Computed values

Fm-3m LiBr (100)/Pnma GeS (001) interface | r2SCAN+rVV10 | work of separation: 0.15 J/m² | shortest distance across: 2.98 Å | interface dipole: 0.03 eV
WPdPt6 [P4/mmm] | r²SCAN | permittivity at 633 nm (ε1): -19 | permittivity at 633 nm (ε2): 38
Cu6TiGeTa6O22 [R-3], temperature: 300 | HSE | lattice thermal conductivity along c at 300 K by the Boltzmann equation in HSE06: 1.54 W/(m K)
Au2CuGe [P4/mmm] | r²SCAN | elastic constant (C11): 132 GPa | elastic constant (C12): 117 GPa | elastic constant (C13): 119 GPa | elastic constant (C33): 174 GPa | elastic constant (C44): 34.6 GPa | elastic constant (C66): 34.4 GPa